Calculated properties

We ran r²SCANh on monoclinic nickel diphosphide and found that its volume of the conventional unit cell is 175.6 Å³ and its number of formula units Z is 4.

We ran SevenNet-l3i5 (machine-learned potential) on PbSi5C5Sn [P3m1] and found that its volume of the conventional unit cell (12 atoms) is 164.9 Å³.

When tetragonal Cl6 Pb2 Zn1 [No. 139] is calculated with DFT (LDA), the volume of the conventional unit cell (18 atoms) is 397.0 Å³.

When triclinic O6 Sb1 Sn2 [No. 2] is calculated with r²SCAN+rVV10, the volume of the conventional unit cell is 441.7 Å³, the number of formula units Z is 4 and the volume per atom is 12.27 Å³.

We ran DFT (r2SCAN) on rhombohedral magnesium silicide [No. 148] and found that its volume of the conventional unit cell (hexagonal axes, 54 atoms) is 1305 Å³.

We ran PET-OMat-S (machine-learned potential) on Li2NiP2O7 [Imma] and found that its volume of the conventional unit cell is 614.3 Å³ and its number of formula units Z is 4.

When monoclinic La1 O9 Sc5 [No. 8] is calculated with PET-MAD-S 1.6 (machine-learned potential), the volume of the conventional unit cell is 360.0 Å³ and the number of formula units Z is 2.

When rhombohedral S4 Se1 Zn5 [No. 160] is calculated with HSE06+D3, the volume of the conventional unit cell (hexagonal axes) is 594.3 Å³ and the number of formula units Z is 3.